Calculated properties

Sc₂Rh₅Sb (Pbam)
functional: DFT (r2SCAN)
unit-cell volume (Z = 2): 248.8 Å³
volume per atom: 15.55 Å³

BaCu₂O₂ (I4₁/amd)
functional: mBEEF
conventional cell volume: 340.2 Å³
number of atoms in the cell: 20

B19 MoPt
functional: DFT (PBE)
volume of the conventional unit cell: 61.44 Å³
number of formula units Z: 2

Ti₄CN₃ (R3̄m)
functional: r²SCAN+rVV10
cell volume V (hexagonal axes): 230.2 Å³
number of atoms in the cell: 24
volume per atom: 9.590 Å³

SrEu(CO₃)₂ (R3̄)
functional: DFT (r2SCAN)
cell volume (hexagonal axes, Z = 3): 430.5 Å³
volume per atom: 14.35 Å³

K₂LaCl₅ (Pnma)
functional: r²SCAN+rVV10
unit cell volume (Z = 4): 876.8 Å³

CsYSnCl₆ (P312)
functional: r²SCAN+rVV10
unit-cell volume (Z = 1): 325.8 Å³

Pd₂CdAuZn (Cmcm)
functional: hybrid DFT (HSE06)
volume of the conventional unit cell: 322.0 Å³
number of formula units Z: 4
volume per atom: 16.10 Å³

KBr₃ (potassium tribromide) (R3̄m)
functional: r²SCAN+rVV10
unit cell volume (hexagonal axes): 380.2 Å³
number of atoms in the cell: 12

PbCuSbTe₃ (P2₁/m)
functional: SG4
conventional cell volume: 341.9 Å³
number of formula units Z: 2
volume per atom: 28.49 Å³

Mg₂Au (Pnma)
functional: DFT (PBE)
conventional cell volume (12 atoms): 233.8 Å³
volume per atom: 19.48 Å³

Ti₆HfAl (P6̄m2)
functional: WC
unit cell volume: 137.7 Å³
number of atoms in the cell: 8
volume per atom: 17.21 Å³